Calculations on the calcium zinc nitride CaZn2N2 (space group P-3m1) (at 600 K) with r2SCAN yield an upper cut-off frequency enclosing 50% of the integrated spectral thermal conductivity κ(ω) of 78 cm-1 and an upper cut-off frequency enclosing 90% of the integrated spectral thermal conductivity κ(ω) of 224 cm-1.